Calculated properties

DFT-r2SCAN run on orthorhombic BaCa₂Ga₂Ge₂ [Immm] finished: mean atomic volume = 26.4 A^3/atom
DFT-r2SCAN run on monoclinic Ta₂Mo₄C₃ [Cm] finished: mean atomic volume = 12.9 A^3/atom
r2SCAN+U run on hexagonal Cu₅FeSc₂Ga₄O₁₃ [P6̄m2] finished: mean atomic volume = 11.5 A^3/atom
DFT-r2SCAN run on NiMnTi2N4 [P4/mmm] finished: mean atomic volume = 9.2 A^3/atom